Computed values

FeV2O4 (Fd-3m); HSEsol (remark: in the listed cell's axes, as a mean over any domains of the calculated I4_1/amd structure); C11: 232 GPa; C12: 181 GPa; C13: 181 GPa; C33: 232 GPa; C44: 86.2 GPa; C66: 86.2 GPa
HfSeCl2 (R3m); DFT (r2SCAN) (remark: doubtful: the cell is unstable against strain in DFT); C11: 92.36 GPa; C12: 112.0 GPa; C13: 22.97 GPa; C33: 118.6 GPa; C44: 27.09 GPa
tetragonal Ta2AuSi (P4/mmm); DFT (PBEsol) (remark: doubtful: the cell is unstable against strain in DFT); C11: 307.6 GPa; C12: 159.7 GPa; C13: 164.5 GPa; C33: 316.9 GPa; C44: 104.1 GPa
trigonal KScSe2 (P3m1); DFT (PBEsol) (remark: doubtful: the cell is unstable against strain in DFT); C11: 66.28 GPa; C12: 23.39 GPa; C13: 21.32 GPa; C33: 90.65 GPa; C44: -22.86 GPa
cubic Ni3Ga (Fm-3m); DFT (r2SCAN) (remark: doubtful: the cell is unstable against strain in DFT); C11: 178.9 GPa; C12: 216.3 GPa; C44: 143.1 GPa
cubic PtCu2Al (F-43m); PET-OMat-S (machine-learned potential); C11: 158.4 GPa; C12: 163.1 GPa; C44: 82.17 GPa
CaCd2Ag2 (I4/mmm); PET-OMat-S (machine-learned potential); C11: 37.40 GPa; C12: 50.28 GPa; C13: 47.42 GPa; C33: 76.77 GPa; C44: 15.90 GPa
trigonal HfTi3Ge2 (P-3m1); SevenNet-l3i5 (machine-learned potential); C11: 124.3 GPa; C12: 163.0 GPa; C13: 72.76 GPa; C33: 267.2 GPa; C44: 18.97 GPa
tetragonal TiMoGe (I4/mmm); DFT (PBEsol) (remark: doubtful: the cell is unstable against strain in DFT); C11: 174.2 GPa; C12: 201.3 GPa; C13: 121.7 GPa; C33: 322.5 GPa; C44: 51.86 GPa
triclinic FeGe(OH)6 (P1); DFT-LDA (remark: in the model cell's axes, which needn't be the real crystal's); C11: 208 GPa; C12: 59.3 GPa; C13: 59.2 GPa; C33: 233 GPa; C44: 46.9 GPa; C66: 56.1 GPa
cubic MnPtCoGe (F-43m); DFT (PBEsol) (remark: doubtful: the cell is unstable against strain in DFT); C11: 108.6 GPa; C12: 230.0 GPa; C44: 67.00 GPa
tetragonal Cd3SnSe4 (I-42m); PET-OMat-S (machine-learned potential); C11: 48.60 GPa; C12: 36.90 GPa; C13: 36.13 GPa; C33: 47.90 GPa; C44: -2.05 GPa
hexagonal MnCN2 (manganese carbodiimide) (P63/mmc), on the lattice of CoCN2; PET-OMat-S (machine-learned potential); C11: 106.2 GPa; C12: -62.52 GPa; C13: 60.42 GPa; C33: 308.6 GPa; C44: -7.51 GPa
MgNb2Ti (P4/mmm); DFT (PBEsol); C11: 224.9 GPa; C12: 73.34 GPa; C13: 67.41 GPa; C33: 203.6 GPa; C44: 42.87 GPa
CuAlO2 (I-42d); MACE-MPA-0 (machine-learned potential); C11: 135.8 GPa; C12: 147.4 GPa; C13: 115.7 GPa; C33: 177.8 GPa; C44: 50.86 GPa; frequency of the highest optical mode at Γ in the computed cell: 749.3 cm⁻¹